First-principles data

Calculations on BaRuRhSb₂ in #129 with r²SCAN yield a total magnetic moment per formula unit of 0.37 μB.